First-principles data

Rh4MnLa2Sb3 (P-4m2) by r²SCAN → magnetisation 0.017 T, spin polarisation at Fermi level 13 %
Ti2GeTe2 (R-3m) by a learned potential, on a structure that the potential relaxed and DFT didn't → volume by a learned potential, on a structure that it relaxed and DFT didn't 22.41 Å³ per atom, formation energy by a learned potential, on a structure that it relaxed and DFT didn't -0.661 eV per atom, energy above rivals by a learned potential, on a structure that it relaxed and DFT didn't 66 meV per atom
C13H4F5N (P-1) by HSE → theoretical least direct gap 2.57 eV, theoretical band gap with spin-orbit coupling 2.57 eV
ordered InAs0.25P0.75 (P-43m) by r2SCAN+rVV10 shifted to the HSE06 gap → refractive index at long wavelengths 3.11, electronic permittivity 9.67, refractive index at 589 nm 3.49, onset of direct absorption at 1 per μm 1.19 eV, theoretical onset above band gap 0.04 eV, onset of direct absorption at 10 per μm 2.51 eV
Y2CaTe4 (R-3m) by G₀W₀@r2SCAN (with r2SCAN's spin-orbit coupling added) → theoretical least direct gap by G0W0 with spin-orbit coupling 2.75 eV, theoretical excess of the least direct gap over the band gap by G0W0 with spin-orbit coupling 0.71 eV
InNa2AsI6 (R3) by PET-OMAD-S (machine-learned potential) → lowest optical phonon at the zone centre (negative if imaginary) 27.47 cm⁻¹
Sr3B6O13H2 (P-1) by r2SCAN shifted to the HSE06 gap → refractive index at 589 nm (at 35° from b) 1.63, refractive index at 589 nm (at 43° from a) 1.64, refractive index at 589 nm (at 41° from c) 1.66
SnNiNb (F-43m) by r²SCAN (remark: metallic, and in good metals electrons carry most of the heat) → electronic thermal conductivity by Wiedemann Franz at 300 K 9.6 W/(m K), bulk over shear modulus 2.22, longitudinal sound speed 5.44 km/s, transverse sound speed 2.89 km/s, mean sound speed 3.23 km/s, Debye temperature 368 K, minimum lattice thermal conductivity 0.92 W/(m K)
Pt4NiLa7 (Cm) by r²SCAN → elastic constant (C46) 0.7 GPa
CuAg3Zn4 (P4/mmm) by GGA-PBEsol → density of states within about 0.2 eV of the Fermi level 0.230 states/eV per atom
Ir2MgSi2 (I4/mmm) by r²SCAN → states at the Fermi level 0.36 per eV per atom
amorphous Si0.55Ca0.37Ti0.08Ox by r2SCAN+rVV10 (remark: a learned potential made the glass; this method failed its lab check; its conductivities tend to be low) → Allen-Feldman thermal conductivity at 300 K 0.812 W/(m K), thermal diffusivity at 300 K 0.405 mm²/s
FeMgBi2O6 (R3) by r2SCAN+U → field gradient Vzz (Mg) 0.49 ×10²¹ V/m², field gradient's asymmetry (Mg) 0.14, quadrupole coupling size (Mg) 2.35 MHz, highest NQR line (Mg) 0.702 MHz, field gradient Vzz (Fe) 2.86 ×10²¹ V/m², field gradient's asymmetry (Fe) 0.22
ordered Sn0.5Ge0.125Si0.375 (Cm), (001)-plane biaxial strain: +1.6% by GGA-PBEsol → density of states within about 0.2 eV of the Fermi level 0.069 states/eV per atom, energy relative to the unstrained cell 4.167 meV/atom, mean in-plane stress, positive in tension 1.592 GPa
Nd2TeS2 (P-3m1) by r2SCAN+rVV10 (remark: without LO-TO splitting) → top optical phonon 275 cm⁻¹
SbAsSe3 (Pnma) by AMSET (on r2SCAN's bands) → mobility of electrons in the photodiode 191.9 cm²/(V s), mobility of holes in the photodiode 39.5 cm²/(V s)